Formula  Symmetry  Theory  Result
TaNb2As  I-4  PET-OMAD-S (machine-learned potential)  volume of the unit cell (Z = 8) 543.0 Å³
Mg2ZnCdIn2  P-4m2  GGA-PBEsol  conventional cell volume (6 atoms) 137.5 Å³; volume per atom 22.92 Å³
Ga6O  R-3m  MACE-MPA-0 (machine-learned potential)  unit-cell volume (hexagonal axes, 42 atoms) 891.9 Å³; volume per atom 21.24 Å³
NpNi2Ge2  P4/mmm  GGA-PBEsol  volume of the unit cell 153.1 Å³; number of atoms in the cell 10; volume per atom 15.31 Å³
BaZn2Sb2  P-3m1  GGA-PBEsol  unit cell volume (Z = 1) 140.2 Å³; volume per atom 28.03 Å³
Cu3RhAl4  Cmmm  GGA-PBEsol  unit cell volume 206.9 Å³; number of formula units Z 2
Rb2W4O13  P2  r2SCAN meta-GGA  cell volume 294.3 Å³; number of formula units Z 1; volume per atom 15.49 Å³
NiPdSi2  P21  GGA-PBEsol  unit cell volume 101.0 Å³; number of atoms in the cell 8
RbNiH3  P63/mmc  r2SCAN meta-GGA  conventional cell volume (Z = 2) 138.4 Å³
TiRuCN  P3m1  r2SCAN meta-GGA  unit cell volume 48.41 Å³; number of atoms in the cell 4
CdAuSb  P63mc  r2SCAN meta-GGA  unit cell volume 142.4 Å³; number of atoms in the cell 6; volume per atom 23.73 Å³
V3Cr2  Fmmm  r2SCAN-L  unit cell volume 248.7 Å³; number of formula units Z 4; volume per atom 12.44 Å³